First-principles data

CaCu$_4$Ga (P$\bar{6}$m2) / the RPA on formation and cohesion (on PBEsol's orbitals) / RPA cohesive energy: 3.05 eV per atom / random-phase-approximation (RPA) formation energy: -0.21 eV per atom
CaZn2In (Pmma) / the RPA on formation and cohesion (on PBEsol's orbitals) / RPA cohesive energy: 1.79 eV per atom
NaTlSn$_2$ (I4/mmm) / the RPA on formation and cohesion (on PBEsol's orbitals) / RPA cohesive energy: 2.43 eV per atom